First-principles data

Calculations on melt-quenched amorphous Si-B-O-N (cation ratio Si:B = 90:10, N/(N+O) = 0.85) with r2SCAN+rVV10 (remark: a learned potential made the glass) yield a density of 2.896 g/cm³, a Young's modulus of 224.187 GPa, a mean coordination of the cations of 3.926, a mean bond length of 1.706 Å and a formation energy of -1.272 eV/atom. With DFT (r2SCAN), we obtain for Ba$_3$ZrNb$_4$O$_{15}$ (space group #100) a density of 5.67 g/cm³.